First-principles data

Task: estimate the r2SCAN+U+rVV10 result for AgCl5CoK [C2/c].
Answer: nearest neighbours (Co–Cl) 2.26 Å, nearest neighbours (Ag–Cl) 2.39 Å and nearest neighbours (K–Cl) 3.12 Å